DFT results

Within r2SCAN meta-GGA, 2H-ScCuO2 (P63/mmc) (+4.5% shear strain between [11-20] and [1-100]) is found to have a ΔE vs. the undeformed cell of 6.136 meV/atom and a shearing stress (τ) of 3.379 GPa. Within PET-OMAD-S+D3(BJ) (machine-learned potential), wurtzite boron phosphide (ε$_{biax}$ = +0.5% in the (10$\bar{1}$0) plane) is found to have a ΔE vs. the undeformed cell of 0.780 meV/atom and a mean in-plane normal stress in the tension-positive convention of 2.126 GPa. Within DFT (PBEsol), Fe$_{4}$HfSi$_{3}$ (P4/mmm) (ε$_{biax}$ = -1% in the (001) plane) is found to have a ΔE vs. the undeformed cell of 3.193 meV/atom and a mean in-plane normal stress in the tension-positive convention of -4.423 GPa. Within r2SCAN meta-GGA, Ga$_{2}$S$_{3}$ (gallium(III) sulfide) (Imm2) (ε$_{biax}$ = -0.5% in the (001) plane) is found to have a ΔE vs. the undeformed cell of 0.357 meV/atom and a mean in-plane normal stress in the tension-positive convention of -0.419 GPa. fcc copper (+5.4% shear deformation between [001] and [110]) was studied in HSEsol (remark: doubtful), where its ΔE vs. the undeformed cell equals 6.193 meV/atom. Within DFT (PBEsol), chalcopyrite silver indium selenide (ε$_{biax}$ = +1.5% in the (110) plane) is found to have a ΔE vs. the undeformed cell of 2.898 meV/atom and a mean in-plane normal stress in the tension-positive convention of 1.136 GPa. Within r2SCAN+D3(BJ)-ATM+SOC, BaMg$_{2}$O$_{7}$Si$_{2}$ (C2/c) (-1% strain applied along the [100] axis) is found to have a ΔE vs. the undeformed cell of 0.324 meV/atom and a σ$_{uniaxial}$ (tensile > 0) of -0.820 GPa. Within r2SCAN meta-GGA, ordered Si$_{0.5}$Sn$_{0.5}$ (P6$_{3}$mc) (+3% biaxial strain in (0001), no Poisson relaxation) is found to have a ΔE vs. the undeformed cell of 23.17 meV/atom and a mean in-plane normal stress in the tension-positive convention of 4.254 GPa. Within BEEF-vdW, Bi$_{2}$CaHfO$_{6}$ (R3) (ε$_{biax}$ = -2.4% in the (0001) plane) is found to have a ΔE vs. the undeformed cell of 12.44 meV/atom and a mean in-plane normal stress in the tension-positive convention of -5.303 GPa. Within r2SCAN meta-GGA, CdInLiSe$_{3}$ (Cm) (ε$_{biax}$ = +3% in the (010) plane) is found to have a ΔE vs. the undeformed cell of 9.894 meV/atom and a mean in-plane normal stress in the tension-positive convention of 1.903 GPa. brownmillerite Sr2In2O5 (Ima2) (+0.8% uniaxial strain along [100]) was studied in r2SCAN+D3(BJ)+SOC, where its ΔE vs. the undeformed cell equals 0.325 meV/atom and its σ$_{uniaxial}$ (tensile > 0) equals 0.842 GPa. cristobalite-type aluminum phosphate (I$\bar{4}$) (-3% biaxial strain in (001), no Poisson relaxation) was studied in MS-PBEl, where its ΔE vs. the undeformed cell equals 5.330 meV/atom and its mean in-plane normal stress in the tension-positive convention equals -1.361 GPa. Within PET-MAD-S 1.6 (machine-learned potential), Cs$_{2}$I$_{6}$Po (Fm$\bar{3}$m) (+4.5% biaxial strain in (110), no Poisson relaxation) is found to have a ΔE vs. the undeformed cell of 12.66 meV/atom and a mean in-plane normal stress in the tension-positive convention of 0.788 GPa. Within DFT (PBEsol), AgAlInLiS$_{4}$ (I$\bar{4}$) (+2.25% shear deformation between [001] and [100]) is found to have a ΔE vs. the undeformed cell of 0.892 meV/atom and a shearing stress (τ) of 0.592 GPa. AlMn$_{2}$Mo (Fm$\bar{3}$m) (ε$_{biax}$ = -3% in the (001) plane) was studied in MACE-MPA-0 (machine-learned potential), where its ΔE vs. the undeformed cell equals 20.36 meV/atom and its mean in-plane normal stress in the tension-positive convention equals -8.114 GPa. Within PET-OMat-S (machine-learned potential), Co$_{2}$Ge$_{2}$Zr (I4/mmm) (+1.6% biaxial strain in (110), no Poisson relaxation) is found to have a ΔE vs. the undeformed cell of 8.302 meV/atom and a mean in-plane normal stress in the tension-positive convention of 5.470 GPa. zinc-blende beryllium selenide (+3.38% shear deformation between [001] and [110]) was studied in r2SCAN-L, where its ΔE vs. the undeformed cell equals 4.160 meV/atom and its shearing stress (τ) equals 2.295 GPa. Within DFT (PBEsol), InN$_{4}$ScY$_{2}$ (Cmmm) (ε$_{biax}$ = -2.4% in the (001) plane) is found to have a ΔE vs. the undeformed cell of 19.02 meV/atom and a mean in-plane normal stress in the tension-positive convention of -9.951 GPa. MnAlSn (Pnma) (+1.6% biaxial strain in the (001) plane, other dimensions held) was studied in r2SCAN meta-GGA, where its ΔE vs. the undeformed cell equals 7.117 meV/atom and its mean in-plane normal stress in the tension-positive convention equals 4.465 GPa. O$_{4}$PtSi$_{2}$ (P2$_{1}$/c) (-1% strain applied along the [100] axis) was studied in r2SCAN+rVV10, where its ΔE vs. the undeformed cell equals 1.144 meV/atom and its σ$_{uniaxial}$ (tensile > 0) equals -3.323 GPa. Within SevenNet-l3i5 (machine-learned potential), In$_{4}$S$_{4}$Si (Cc) (+1% strain applied along the [010] axis) is found to have a ΔE vs. the undeformed cell of 0.093 meV/atom and a σ$_{uniaxial}$ (tensile > 0) of 0.104 GPa. Bi$_{2}$In$_{2}$Se$_{5}$ (P$\bar{3}$m1) (ε$_{biax}$ = -3% in the (0001) plane) was studied in rVV10, where its ΔE vs. the undeformed cell equals 11.49 meV/atom and its mean in-plane normal stress in the tension-positive convention equals -2.193 GPa. Within MACE-MPA-0 (machine-learned potential), NiPd$_{4}$Ru$_{4}$ (I4/mmm) (+3% axial strain along [001] at fixed cross-section) is found to have a ΔE vs. the undeformed cell of 11.54 meV/atom and a σ$_{uniaxial}$ (tensile > 0) of 8.347 GPa. Within DFT (PBEsol), BaHf$_{2}$O$_{6}$Pb (Pmm2) (+4.5% shear deformation between [001] and [010]) is found to have a ΔE vs. the undeformed cell of 6.278 meV/atom and a shearing stress (τ) of 3.160 GPa.